First-principles data

| crystal | symmetry | case | method | result |
|---|---|---|---|---|
| MgBeSn2P4 | I-4 | at 300 K | DFT (r2SCAN) | lattice thermal conductivity 21 W/(m K); isotopically pure lattice thermal conductivity 23 W/(m K); lattice thermal conductivity in 100 nm grains 7.1 W/(m K); lattice thermal diffusivity 13 mm²/s; isochoric heat capacity 1.59 MJ/(m³ K); heat capacity weighted anharmonic linewidth percent of frequency 0.47 |
| hexagonal Fe2BP3O12 | P6_3/m | at 600 K | r2SCAN+U | lattice thermal conductivity 2.8 W/(m K); isotopically pure lattice thermal conductivity 2.8 W/(m K); lattice thermal conductivity in 100 nm grains 2.3 W/(m K); lattice thermal diffusivity 0.93 mm²/s; isochoric heat capacity 3.01 MJ/(m³ K); heat capacity weighted anharmonic linewidth percent of frequency 5.0 |
| As2OS2 | P1 | at 300 K | r2SCAN+rVV10 | lattice thermal conductivity (a) 1.8 W/(m K); lattice thermal conductivity (b) 1.1 W/(m K); lattice thermal conductivity (c) 2.0 W/(m K) |
| perovskite calcium zirconium sulfide | Pnma | at 300 K | DFT (r2SCAN) | lattice thermal conductivity 2.1 W/(m K); isotopically pure lattice thermal conductivity 2.1 W/(m K); lattice thermal conductivity in 100 nm grains 1.7 W/(m K); lattice thermal diffusivity 1.2 mm²/s; isochoric heat capacity 1.71 MJ/(m³ K); heat capacity weighted anharmonic linewidth percent of frequency 3.2 |
| double perovskite La2NiTiO6 | - | at 600 K | r2SCAN+U | lattice thermal conductivity (a) 2.5 W/(m K); lattice thermal conductivity (b) 2.1 W/(m K); lattice thermal conductivity (c) 2.4 W/(m K) |
| tetragonal Tl2MnSnTe4 | I-42m | at 300 K | r2SCAN+rVV10 | lattice thermal conductivity 0.40 W/(m K); isotopically pure lattice thermal conductivity 0.41 W/(m K); lattice thermal conductivity in 100 nm grains 0.35 W/(m K); lattice thermal diffusivity 0.32 mm²/s; isochoric heat capacity 1.27 MJ/(m³ K); heat capacity weighted anharmonic linewidth percent of frequency 7.6 |
| tetragonal CaZnSi2N4 | I-4 | at 600 K | DFT (r2SCAN) | lattice thermal conductivity 4.4 W/(m K); isotopically pure lattice thermal conductivity 4.4 W/(m K); lattice thermal conductivity in 100 nm grains 3.4 W/(m K); lattice thermal diffusivity 1.4 mm²/s; isochoric heat capacity 3.23 MJ/(m³ K); heat capacity weighted anharmonic linewidth percent of frequency 3.6 |
| double perovskite La2MgZrO6 | - | at 600 K | DFT (r2SCAN) | lattice thermal conductivity (a) 2.2 W/(m K); lattice thermal conductivity (b) 1.9 W/(m K); lattice thermal conductivity (c) 2.2 W/(m K) |
| GdBO3 | C2/c | at 600 K | DFT (r2SCAN) | lattice thermal conductivity (a) 3.4 W/(m K); lattice thermal conductivity (b) 3.4 W/(m K); lattice thermal conductivity (c) 4.2 W/(m K) |
| Ca2MnSbO6 | P21/m | at 300 K | r2SCAN+U | lattice thermal conductivity (a) 4.4 W/(m K); lattice thermal conductivity (b) 5.7 W/(m K); lattice thermal conductivity (c) 4.4 W/(m K) |
| tetragonal PdInTaO6 | P4_2nm | at 600 K | DFT (r2SCAN) | lattice thermal conductivity (a) 7.2 W/(m K); lattice thermal conductivity (b) 7.2 W/(m K); lattice thermal conductivity (c) 7.6 W/(m K) |
| orthorhombic W2O3(PO4)2 | Pnma | at 300 K | DFT (r2SCAN) | lattice thermal conductivity (a) 1.9 W/(m K); lattice thermal conductivity (b) 4.9 W/(m K); lattice thermal conductivity (c) 2.2 W/(m K) |